According to HSE06, CsPbTbCl₆ (space group P312, #149) (remark: 4f levels left out) has a calculated Eg^dir of 5.63 eV.

According to r2SCAN+rVV10, RuMo₈S₁₅ (space group Cm, #8) has a heat of formation of -0.81 eV per atom.

According to r2SCAN, SrIr₄Ga₆ (space group P6̄m2, #187) has a principal EFG component Vzz at the Sr site of -4.44 ×10²¹ V/m², an asymmetry parameter η of the Sr EFG tensor of 0.00, a Sr NQCC (absolute value) of 32.7 MHz and a highest ν_NQR(Sr) of 5.46 MHz.

According to HSE06, Ca substituting for Mg in MgLa2MnO6 (space group R-3) (1 in 4) (remark: doubtful: it includes the strain energy of another functional's geometry) has a substitution energy of 0.64 eV.

At the HSE06 level, ordered CuGa₀.₅Al₀.₅Se₂ (space group I4̄, #82) shows a calculated Eg^dir of 1.78 eV and a calculated electronic band gap Eg with SOC included of 1.73 eV. In the lab, CuGa0.5Al0.5Se2 (alloy) shows a band gap of 2.21 eV (single crystal, 10 K, from A exciton series, wavelength-modulated reflectivity).

According to HSE06, HgAl₂SiP₄ (space group I4̄2m, #121) has a mean atomic volume of 20.7 Å3/atom.

At the r2SCAN level, the (011) surface of Y₃Ga₉Al₂ (space group Immm, #71) (Ga termination above Y) shows a vacuum work function of 4.09 eV.

According to HISS, the neutral Vac_I defect in EuBrI (space group Pnma, #62) (supercell of 24 atoms) has a calculated maximum bandgap in the neighbourhood of the Fermi energy of 2.820 eV, a calculated highest occupied to lowest unoccupied eigenvalue gap of 0.538 eV, a net spin magnetization integrated over the cell of 57 μB and a maximum atom-resolved spin moment of 7.000 μB.

At the PBEsol level, ordered Mg₀.₅Cd₀.₅S₀.₂₅Te₀.₇₅ (space group Cm, #8) (-1.2% biaxial strain parallel to (001)) shows an energy relative to the unstrained structure of 1.421 meV atom⁻¹ and a ⟨σ∥⟩ (tension positive) of -0.618 GPa.

According to r2SCAN, Ba₂Cu₂RhO₆ (space group R3̄m, #166) has a ρ_calc of 6.41 g cm⁻³.

At the LDA+U level, SrCaFeSnO₆ (space group F4̄3m, #216) shows a net magnetization of 0.40 Bohr magnetons per atom.

According to r2SCAN with HSE06 band edges, the Hᵢ defect in ordered BeSiAs₀.₅P₁.₅ (space group C2, #5) (at the chemical potential limit most favorable to the defect) has a defect formation energy with EF halfway between the VBM and CBM of 1.85 eV.

According to vdW-DF3-opt1, ordered Mg₀.₂₅Cd₀.₅Zn₀.₂₅Se (space group P3m1, #156) has a hole effective mass (harmonic mean over directions) of 0.255 mₑ.

At the r2SCAN+rVV10 with HSE06 band edges level, tetragonal Pb₂ZrTiO₆(110) [perovskite (100)]/tetragonal BaTiO₃(100) shows a band offset VBM(film) − VBM(substrate) of 0.601 eV.

At the r2SCAN level, MoNi₆Zn (space group Pmm2, #25) shows a ρλ figure of merit along the worst transport axis of 16.8 ×10⁻¹⁶ Ω m².

At the r2SCAN level, HfTi₂Ni₃PdAs₄ (space group Pm, #6) shows a heat of formation of -0.75 eV per atom.

At the r2SCAN level, Ba2Pd4AuSb3 (space group P-4m2) shows a Fermi-level DOS including spin-orbit effects of 0.46 per eV per atom.

At the Boltzmann equation in PET-OMat, on a structure that the potential relaxed and DFT didn't level, BaMnTeO₆ (space group P312, #149) (temperature: 300) (remark: without scattering by spins) shows a lattice thermal conductivity along the b axis at room temperature from the Boltzmann transport equation with a machine-learning potential of 6.58 W/m·K and a lattice contribution to the c-axis thermal conductivity at room temperature from Boltzmann transport theory with a machine learning potential (MLP) of 3.62 W/m·K.

According to r2SCAN, NpPd₂Si₂ (space group I4/mmm, #139) (+3.6% biaxial strain parallel to (110)) (remark: not the ground state; doubtful: the result may have an error that comes from the set-up or the analysis) has a maximum atom-resolved spin moment of 3.670 μB.

According to r2SCAN, Cu₂HgSiTeS₃ (space group Cm, #8) has a second-order elastic constant C11 of 128 GPa, a second-order elastic constant C12 of 34.1 GPa, a second-order elastic constant C13 of 56.5 GPa, a second-order elastic constant C22 of 102 GPa, a second-order elastic constant C23 of 60.5 GPa and a second-order elastic constant C33 of 88.9 GPa.

According to LDA, Li2GeSiS4 (space group Fmm2) has a hole effective mass (harmonic mean over directions) of 0.376 mₑ.

According to r2SCAN, a neutral Y vacancy in Y3RuAl3Sn2 (space group P-62m) (Y-rich) has an E_f of 3.62 eV.

At the r2SCAN level, Li2PdF4 (space group P21/c) shows a distance to the convex hull of 28 meV atom⁻¹, a cohesion energy of 3.93 eV per atom and a ρ_calc of 4.36 g cm⁻³.

According to r2SCAN, CaAg2In3 (space group Immm) has a heat of formation of -0.28 eV per atom.